Computed values

r2SCAN meta-GGA gives Zr2Au2In (P4/mbm) a shear modulus of 45.4 GPa, a Young's modulus of elasticity of 122 GPa, a Poisson ratio of 0.35, a density of 11.1 g cm⁻³, a bulk modulus of 135 GPa and a universal elastic anisotropy index of 2.0. r²SCAN shifted to the HSE06 gap predicts that CaCuGe$_2$O$_6$ (C2/c) has a n(0) of 1.79, an ε$_{inf}$ of 3.22, a 589 nm refractive index of 1.82, a birefringence in the long-wavelength limit of 0.061, a Δn at 589 nm of 0.066 and an Abbe coefficient of 39. HSE06 + spin-orbit coupling gives p-type transport in HgGeTe (P3m1) an absolute Seebeck coefficient S(T = 900 K) at doping level N = 1e+18 cm⁻³ of -14 μV/K, an absolute Seebeck coefficient S(T = 900 K) at doping level N = 1e+19 cm⁻³ of -14 μV/K, an absolute Seebeck coefficient S(T = 900 K) at doping level N = 1e+20 cm⁻³ of -14 μV/K and an absolute Seebeck coefficient S(T = 900 K) at doping level N = 1e+21 cm⁻³ of -11 μV/K. r2SCAN meta-GGA gives Nb4Cr2C3P3 (C2/c) a worst-axis resistivity scaling figure of merit ρ$_0$ × λ of 27.0 ×10⁻¹⁶ Ω m² and a transport spin polarization of -48 %. HSE06 hybrid DFT predicts that the Pd-Li compound Pd$_8$Li (I4/mmm) (on the lattice of Pd8Cu) has a calculated VBM–CBM gap of 0.00 eV. r2SCAN meta-GGA predicts that SrBiO$_2$(NO$_3$) (Cm) has a lattice vibrational free energy at 50 K of 77 meV per atom, a lattice vibrational free energy at 100 K of 74 meV per atom, a lattice vibrational free energy at 200 K of 59 meV per atom, a lattice vibrational free energy at 298 K of 37 meV per atom, a lattice vibrational free energy at 600 K of -64 meV per atom and a lattice vibrational free energy at 1000 K of -251 meV per atom. r2SCAN meta-GGA gives MgRh4Sn2 (R-3m) an absorption cross section per unit volume of a small sphere in water from 400 to 700 nm of 19 μm²/μm³ and an absorption cross section per unit volume of a small sphere in water from 700 to 1350 nm of 6.7 μm²/μm³. DFT (PBEsol) gives the Hf-Mn-Ag compound HfMnAg (I4mm) a magnetic moment of 0.89 Bohr magnetons per atom. HSE06 hybrid DFT gives NaCu$_2$AsTe$_4$ (I$\bar{4}$2m) a heat of formation of -0.26 eV per atom. PBE0 predicts that the Sr$_{La}$–Y$_{La}$ complex in hexagonal La$_2$O$_3$ has a (0/-) CTL above the VBM of 1.03 eV. r2SCAN meta-GGA predicts that Ca2ScRh4As3 (P-4m2) has an elastic constant C$_{11}$ of 174 GPa, an elastic constant C$_{12}$ of 92.7 GPa, an elastic constant C$_{13}$ of 102 GPa, an elastic constant C$_{33}$ of 199 GPa, an elastic constant C$_{44}$ of 39.3 GPa and an elastic constant C$_{66}$ of 75.4 GPa. r2SCAN meta-GGA gives Y$_{10}$Ge$_3$Si$_3$ (P$\bar{6}$2m) a N(E$_F$) of 0.50 per eV per atom.